Calculated properties

With Meep, on r2SCAN, we obtain for MnRu in Pm-3m, no. 221 a contrast for dense lines and spaces on the mask of 91.8 % and a mask ΔBF between two pitches of 14.6 nm. Calculations on GaSn₂Sb in I-42d, no. 122 with Meep, on r2SCAN+rVV10 yield a contrast for dense lines and spaces on the mask of 92.8 % and a mask ΔBF between two pitches of 16.4 nm. Calculations on Sc₂TaC₃ in Immm, no. 71 with Meep, on r2SCAN yield a contrast for dense lines and spaces on the mask of 97.0 % and a mask ΔBF between two pitches of 5.4 nm. With Meep, on r2SCAN, we obtain for Lu₃HfPt₄Sn₄ in P-43m, no. 215 a contrast for dense lines and spaces on the mask of 95.0 % and a mask ΔBF between two pitches of 6.7 nm.